- V2Ir [I4/mmm]: DFT-LDA E_form -0.36 eV per atom